First-principles data

Q: What does mBEEF give for orthorhombic MgZr$_2$O$_5$ in Cmcm?
A: The volume of the conventional unit cell is 429.7 Å³ and the number of formula units Z is 4.

Task: estimate the GFN1-xTB (tight binding) result for orthorhombic SiC (carborundum) in Imm2.
Answer: cell volume (Z = 10) 230.9 Å³

Task: estimate the SOGGA11 result for hexagonal HfO (hafnium(II) oxide) in P$\bar{6}$2m.
Answer: volume of the unit cell (6 atoms) 74.56 Å³

Q: What does DFT-r2SCAN give for orthorhombic LaPtAg in Cmcm?
A: The unit-cell volume is 281.3 Å³ and the number of formula units Z is 4.

Q: What does MEAM (force field) give for hexagonal CoCu in P$\bar{6}$m2?
A: The cell volume (Z = 1) is 23.22 Å³.

Q: What does DFT-r2SCAN give for Ba4La2Ti3Nb2O18 in R-3m?
A: The conventional cell volume (hexagonal axes) is 1157 Å³, the number of atoms in the cell is 87 and the volume per atom is 13.30 Å³.

Task: estimate the rigid-ion Morse (force field) result for fluorite-type SnO2 in Fm-3m.
Answer: unit cell volume (Z = 4) 130.5 Å³

Q: What does r2SCAN+rVV10 give for monoclinic Li$_2$GaAlO$_4$ in P2$_1$?
A: The unit cell volume is 164.3 Å³ and the number of atoms in the cell is 16.

Q: What does PET-OMAD-S (machine-learned potential) give for A7 elemental antimony?
A: The volume of the conventional unit cell (hexagonal axes) is 178.6 Å³ and the number of atoms in the cell is 6.

Q: What does PET-OMat-S (machine-learned potential) give for tetragonal Cu$_3$Al in I4/mmm?
A: The conventional cell volume is 98.87 Å³ and the number of atoms in the cell is 8.

Q: What does DFT-r2SCAN give for cubic HfZrMo$_4$ in F$\bar{4}$3m?
A: The unit cell volume is 434.1 Å³ and the number of formula units Z is 4.

Task: estimate the PET-OMat-S (machine-learned potential) result for D022-TiNi$_3$.
Answer: volume of the unit cell (8 atoms) 93.85 Å³ and volume per atom 11.73 Å³

Task: estimate the DFT-PBEsol result for orthorhombic Hf$_3$Pt$_2$NiSi$_3$ in Imm2.
Answer: unit cell volume (Z = 2) 313.8 Å³

Q: What does SevenNet-0 (machine-learned potential) give for BaAg2O2 in I41/amd?
A: The volume of the unit cell is 389.7 Å³, the number of atoms in the cell is 20 and the volume per atom is 19.48 Å³.

Q: What does PET-OMat-S+D3(BJ) (machine-learned potential) give for trigonal Te$_4$As$_3$PI$_4$ in P3m1?
A: The unit cell volume (Z = 1) is 372.8 Å³.

Task: estimate the DFT-PBEsol result for thio-LISICON Li$_4$GeS$_4$.
Answer: unit cell volume 657.7 Å³, number of atoms in the cell 36 and volume per atom 18.27 Å³

Task: estimate the DFT (LDA) result for rhombohedral SrIn$_2$CdCl$_6$ in R3 (remark: doubtful: it relaxed to a cell whose proportions differ from the given one's by over 8%).
Answer: unit-cell volume (hexagonal axes) 825.1 Å³, number of formula units Z 3 and volume per atom 27.50 Å³

Q: What does DFT-r2SCAN give for hexagonal ErV$_2$ in P6/mmm?
A: The volume of the unit cell (Z = 1) is 53.94 Å³.

Task: estimate the PBE+D3(BJ) result for HfSTe in P-6m2.
Answer: unit cell volume (6 atoms) 147.3 Å³

Q: What does DFT-r2SCAN give for pyrite-type lead(IV) oxide?
A: The conventional cell volume is 155.3 Å³, the number of formula units Z is 4 and the volume per atom is 12.94 Å³.

Q: What does DFT-r2SCAN give for anti-ThCr2Si2-type Er$_2$BiO$_2$?
A: The cell volume (Z = 2) is 194.6 Å³.

Task: estimate the DFT-HSE06 result for triclinic CaZrTi$_2$O$_7$ in P$\bar{1}$.
Answer: cell volume V 504.2 Å³ and number of formula units Z 4

Q: What does DFT-r2SCAN give for rhombohedral Co$_5$Al$_2$ in R$\bar{3}$m (remark: doubtful)?
A: The volume of the conventional unit cell (hexagonal axes, Z = 3) is 241.8 Å³.

Q: What does DFT-r2SCAN give for triclinic Mg$_3$ZnSi$_4$As$_8$ in P1?
A: The volume of the conventional unit cell is 368.0 Å³ and the number of formula units Z is 1.